1. Ba₂AuSi₂ (#12): r²SCAN unit cell volume (20 atoms) 577.6 Å³
2. GeTa₄C₄Sn (#82): r²SCAN unit cell volume 322.5 Å³, number of formula units Z 2
3. Hf₂Ti₂CN₃ (#160): PBE unit cell volume (hexagonal axes) 261.7 Å³, number of formula units Z 3, volume per atom 10.90 Å³
4. trigonal Te (#154): r²SCAN+D3(BJ) unit cell volume (3 atoms) 101.4 Å³, volume per atom 33.81 Å³
5. La3CrO (Pm-3m): PBEsol unit cell volume 122.5 Å³, number of atoms in the cell 5, volume per atom 24.49 Å³
6. antiperovskite Sc3InN (Pm-3m): r²SCAN unit cell volume (5 atoms) 88.40 Å³
7. ordered Hf₀.₅Zr₀.₅O₂ (#88): rev-vdW-DF2 unit cell volume 266.9 Å³, number of atoms in the cell 24
8. NaHfZr2O6 (Cm): SevenNet-0 (machine-learned potential) unit cell volume (20 atoms) 266.4 Å³, volume per atom 13.32 Å³
9. Na4W5S20 (P1): r²SCAN unit cell volume (Z = 1) 714.3 Å³
10. Pd₂Cu₃In (#189): AM05 unit cell volume 84.43 Å³, number of atoms in the cell 6
11. In₂Ga₂AsP₃ (#160): MACE-MPA-0+D3(BJ) (machine-learned potential) unit cell volume (hexagonal axes) 568.2 Å³, number of formula units Z 3, volume per atom 23.68 Å³
12. KLi₂NbO₄ (#152): r²SCANh unit cell volume 323.8 Å³, number of atoms in the cell 24
13. Sr₅O₄Te (#65): r²SCAN unit cell volume 448.6 Å³, number of formula units Z 2
14. HgZnSe2 (Pna21): r²SCAN+rVV10 unit cell volume 407.0 Å³, number of formula units Z 4
15. LuY₅Bi₆ (#12): PBEsol unit cell volume (Z = 2) 722.1 Å³
16. wurtzite InN (#186): LDA unit cell volume (4 atoms) 59.83 Å³
17. AuAg₄ (#139): MACE-MPA-0 (machine-learned potential) unit cell volume (Z = 2) 179.9 Å³
18. Ca₄SeS₃ (#221): PBE unit cell volume 194.9 Å³, number of formula units Z 1
19. Co₈SbO₄(PO₄)₃F₄ (#1): r²SCAN+U unit cell volume (32 atoms) 370.6 Å³
20. GdZnBr₅ (#82): r²SCAN unit cell volume (Z = 2) 447.2 Å³
21. SrPdSnSe₂S₂ (#125): r²SCAN unit cell volume 747.3 Å³, number of formula units Z 4
22. MnNiPI (#156): PET-OMat-S (machine-learned potential) unit cell volume (4 atoms) 74.51 Å³
23. CsY₂BiO₆ (#148): r²SCAN unit cell volume (hexagonal axes, 30 atoms) 640.5 Å³
24. CuCoCl₃ (#36): r²SCAN+D3(BJ) unit cell volume 418.9 Å³, number of formula units Z 4
25. CsMg₄PAs₂ (#123): MACE-MPA-0 (machine-learned potential) unit cell volume 215.3 Å³, number of formula units Z 1
26. MgZnSn₂O₆ (#146): MACE-MPA-0 (machine-learned potential) unit cell volume (hexagonal axes, 30 atoms) 353.8 Å³, volume per atom 11.79 Å³
27. CaCo₂Si₂ (#139): HSE06 unit cell volume (10 atoms) 146.4 Å³
28. Hf2GaP (P63/mmc): r²SCAN-L unit cell volume (Z = 2) 151.9 Å³
29. fluorite-type SrCl₂ (#225): r²SCAN+rVV10+SOC unit cell volume 335.8 Å³, number of atoms in the cell 12
30. zinc-blende InSb (F-43m): PBE unit cell volume (8 atoms) 292.3 Å³
31. Cd₄STe₃ (#156): PBEsol unit cell volume 253.3 Å³, number of formula units Z 1
32. Pd₂AgGa₆ (#12): r²SCAN unit cell volume 302.4 Å³, number of atoms in the cell 18